Simulation summary

F₂H₃K₃O₈S₂ (C2, No. 5) | r2SCAN | H–F nearest-neighbor distance: 1.00 Å | H–O nearest-neighbor distance: 1.01 Å | S–O nearest-neighbor distance: 1.46 Å | K–O nearest-neighbor distance: 2.66 Å | K–F nearest-neighbor distance: 2.73 Å
Al₃Ho (R3̄m, No. 166) | r2SCAN | nearest-neighbour Al–Al distance: 2.71 Å | Ho–Al nearest-neighbor distance: 3.00 Å
C₉H₇Mo₂N₇O₆ (P1̄, No. 2) | r2SCAN+rVV10 | N–H nearest-neighbor distance: 1.03 Å | C–H nearest-neighbor distance: 1.08 Å | C–N nearest-neighbor distance: 1.30 Å | nearest-neighbour N–N distance: 1.31 Å | nearest-neighbour C–C distance: 1.38 Å | Mo–O nearest-neighbor distance: 1.69 Å
La₂LiO₄Rb (Cmcm, No. 63) | r2SCAN | Li–O nearest-neighbor distance: 1.94 Å | La–O nearest-neighbor distance: 2.35 Å | Rb–O nearest-neighbor distance: 3.11 Å
CdI₈Na₆ (Fm3̄m, No. 225) | r2SCAN+rVV10 | Cd–I nearest-neighbor distance: 3.03 Å | Na–I nearest-neighbor distance: 3.18 Å
Pd₇Se₂Sn (I4/mmm, No. 139) | r2SCAN | Pd–Se nearest-neighbor distance: 2.57 Å | nearest-neighbour Pd–Pd distance: 2.81 Å | Pd–Sn nearest-neighbor distance: 2.81 Å
AuFe₄V (F4̄3m, No. 216) | r2SCAN | nearest-neighbour Fe–Fe distance: 2.39 Å | V–Fe nearest-neighbor distance: 2.82 Å | Fe–Au nearest-neighbor distance: 2.83 Å
PbSe₅Sr₄ (I4/m, No. 87) | r2SCAN+rVV10 | Sr–Se nearest-neighbor distance: 3.10 Å | Pb–Se nearest-neighbor distance: 3.11 Å
AsFeMn₃P₃ (Pm, No. 6) | r2SCAN | Mn–P nearest-neighbor distance: 2.25 Å | Fe–P nearest-neighbor distance: 2.26 Å | Mn–As nearest-neighbor distance: 2.40 Å
Br₆K₂ScTl (R3, No. 146) | r2SCAN+rVV10 | Sc–Br nearest-neighbor distance: 2.65 Å | Tl–Br nearest-neighbor distance: 3.16 Å | K–Br nearest-neighbor distance: 3.22 Å
Co₅Sc₄Zr (P4/mmm, No. 123) | r2SCAN | Sc–Co nearest-neighbor distance: 2.71 Å | Zr–Co nearest-neighbor distance: 2.71 Å
C14H13N5O5S (P-1) | r2SCAN+rVV10 | H–N nearest-neighbor distance: 1.03 Å | C–H nearest-neighbor distance: 1.08 Å | C–O nearest-neighbor distance: 1.22 Å | C–N nearest-neighbor distance: 1.34 Å | nearest-neighbour C–C distance: 1.38 Å | O–S nearest-neighbor distance: 1.44 Å
Fe₅Zn₃ (Cmmm, No. 65) | r2SCAN | Fe–Zn nearest-neighbor distance: 2.54 Å | nearest-neighbour Fe–Fe distance: 2.56 Å | nearest-neighbour Zn–Zn distance: 2.58 Å
Li2Mn3F8 (P-1) | r2SCAN+U | Li–F nearest-neighbor distance: 1.87 Å | Mn–F nearest-neighbor distance: 2.04 Å
Ag | r2SCAN | nearest-neighbour Ag–Ag distance: 2.90 Å
CaIn₆Mg₅ (Immm, No. 71) | r2SCAN | Mg–In nearest-neighbor distance: 3.09 Å | Ca–In nearest-neighbor distance: 3.23 Å
TlPbScCl6 (P-31c) | r2SCAN+rVV10 | Sc–Cl nearest-neighbor distance: 2.50 Å | Pb–Cl nearest-neighbor distance: 2.88 Å | Tl–Cl nearest-neighbor distance: 3.15 Å
K₂RhS₂ (Immm, No. 71) | r2SCAN | Rh–S nearest-neighbor distance: 2.35 Å | K–S nearest-neighbor distance: 3.25 Å
Ca₅Cu₂Ga (I4/mcm, No. 140) | r2SCAN | nearest-neighbour Cu–Cu distance: 2.40 Å | Ca–Cu nearest-neighbor distance: 3.08 Å | Ca–Ga nearest-neighbor distance: 3.26 Å
K₃Mo₂NaO₈ (C2/c, No. 15) | r2SCAN | Mo–O nearest-neighbor distance: 1.76 Å | Na–O nearest-neighbor distance: 2.38 Å | K–O nearest-neighbor distance: 2.57 Å
ScCu4Zn2 (I4/mmm) | r2SCAN | nearest-neighbour Cu–Cu distance: 2.41 Å | nearest-neighbour Zn–Zn distance: 2.42 Å | Sc–Cu nearest-neighbor distance: 2.73 Å
Cs₂PaScTe₄ (P2/m, No. 10) | r2SCAN+rVV10 | Sc–Te nearest-neighbor distance: 3.00 Å | Pa–Te nearest-neighbor distance: 3.12 Å | Cs–Te nearest-neighbor distance: 3.69 Å
C₁₄H₈ClCuN₅O₄ (Cc, No. 9) | r2SCAN+rVV10 | C–H nearest-neighbor distance: 1.08 Å | C–N nearest-neighbor distance: 1.16 Å | nearest-neighbour C–C distance: 1.36 Å | O–Cl nearest-neighbor distance: 1.45 Å | Cu–N nearest-neighbor distance: 1.91 Å
Ca2ScTcO6 (P21/c) | r2SCAN | Tc–O nearest-neighbor distance: 1.94 Å | Sc–O nearest-neighbor distance: 2.07 Å | Ca–O nearest-neighbor distance: 2.35 Å
C₁₂H₁₁BrN₂O (P1̄, No. 2) | r2SCAN+rVV10 | C–H nearest-neighbor distance: 1.08 Å | C–N nearest-neighbor distance: 1.29 Å | C–O nearest-neighbor distance: 1.36 Å | nearest-neighbour C–C distance: 1.37 Å | C–Br nearest-neighbor distance: 1.90 Å
CaLa₂ScTe₄ (P2/m, No. 10) | r2SCAN+rVV10 | Sc–Te nearest-neighbor distance: 3.01 Å | Ca–Te nearest-neighbor distance: 3.08 Å | La–Te nearest-neighbor distance: 3.20 Å
GeMgMn (Pnma, No. 62) | r2SCAN | Mn–Ge nearest-neighbor distance: 2.55 Å | Mg–Ge nearest-neighbor distance: 2.79 Å
PSY (P4/nmm, No. 129) | r2SCAN | nearest-neighbour P–P distance: 2.62 Å | Y–S nearest-neighbor distance: 2.74 Å
FeGeNi₁₄ (Amm2, No. 38) | r2SCAN | Fe–Ni nearest-neighbor distance: 2.46 Å | nearest-neighbour Ni–Ni distance: 2.46 Å | Ni–Ge nearest-neighbor distance: 2.47 Å
Ga₂Ir₃S₂ (R3̄m, No. 166) | r2SCAN | Ir–S nearest-neighbor distance: 2.29 Å | Ga–S nearest-neighbor distance: 2.60 Å | Ir–Ga nearest-neighbor distance: 2.65 Å
Ga₃SiSr₃ (C2/m, No. 12) | r2SCAN | Ga–Si nearest-neighbor distance: 2.60 Å | nearest-neighbour Ga–Ga distance: 2.76 Å | Sr–Si nearest-neighbor distance: 3.24 Å | Sr–Ga nearest-neighbor distance: 3.25 Å
LaS₃Y₂ (P3̄m1, No. 164) | r2SCAN | Y–S nearest-neighbor distance: 2.74 Å | La–S nearest-neighbor distance: 2.94 Å